DFT results

compound & symmetry & system & functional & result \\
\hline
MnSbTe & P3m1 & sheet, 1 layer & HSE06 & net magnetization 1.06 μB/atom \\
C$_{13}$H$_{18}$O$_2$ & P$\bar{1}$ & - & r2SCAN+rVV10 & E$_{form}$ -0.21 eV per atom \\
Cs$_2$AgAsI$_6$ & Fm$\bar{3}$m & - & r2SCAN+rVV10 shifted to the HSE06 gap & absorption coefficient at 589 nm from direct transitions 20 per μm; ideal solar cell efficiency for a 0.5 μm thick absorber with direct absorption only 8.6 % \\
CrWFe$_{10}$ & Cm & - & PET-OMat-S (machine-learned potential) & bulk modulus B 132 GPa \\